DFT results

Calculations on CaNi2As2 (space group I4/mmm) with DFT (PBE) yield a cell volume (10 atoms) of 168.7 Å³. Calculations on Ba2SrBr6 (space group P-62m) with DFT (PBEsol) yield a cell volume (9 atoms) of 279.9 Å³ and a volume per atom of 31.10 Å³. Calculations on AgTe2Cl (space group P21/c) with r2SCAN+rVV10 yield a cell volume (Z = 4) of 467.5 Å³. With DFT (PBEsol), we obtain for sulvanite copper niobium sulfide a cell volume of 160.6 Å³ and a number of atoms in the cell of 8. Calculations on lanthanum monoselenide (space group Immm, No. 71) with PET-OMAD-S (machine-learned potential) yield a cell volume (4 atoms) of 109.1 Å³. With MACE-MPA-0 (machine-learned potential), we obtain for InGaO3 (space group C2/m) a cell volume (20 atoms) of 239.8 Å³ and a volume per atom of 11.99 Å³. With DFT (r2SCAN), we obtain for lanthanum disilicate (space group C2/m, No. 12) a cell volume (22 atoms) of 323.4 Å³. Calculations on alpha-cesium chloride (space group Pm-3m, No. 221) with PW91 yield a cell volume of 73.26 Å³ and a number of atoms in the cell of 2. Calculations on AuBiSbAs₅P₈ (space group Pnma, No. 62) with DFT (LDA) yield a cell volume of 1479 Å³, a number of atoms in the cell of 64 and a volume per atom of 23.11 Å³. With DFT (r2SCAN), we obtain for Nb₂Cd₃Bi₄ (space group P-43m, No. 215) a cell volume of 282.9 Å³ and a number of formula units Z of 1. With DFT (LDA), we obtain for Nb2W2S3Se4Te (space group Cm) a cell volume (24 atoms) of 482.7 Å³. Calculations on CuSO4 (space group Pnma) with MACE-MPA-0 (a learned potential that was trained on PBE), at its own relaxed structure and not DFT's yield a cell volume (Z = 4) of 293.3 Å³ and a volume per atom of 12.22 Å³. With DFT (r2SCAN), we obtain for BaVO₃ (space group P6₃/mmc, No. 194) a cell volume (20 atoms) of 259.2 Å³. With DFT (PBEsol), we obtain for KNdO2 (space group R-3m) a cell volume (hexagonal axes) of 202.7 Å³ and a number of atoms in the cell of 12. Calculations on InGa₃AsBi₃ (space group Amm2, No. 38) with DFT (PBEsol) yield a cell volume of 492.5 Å³ and a number of atoms in the cell of 16. Calculations on KGaSb₄ (space group Pnma, No. 62) with r2SCAN+rVV10 yield a cell volume (24 atoms) of 778.6 Å³.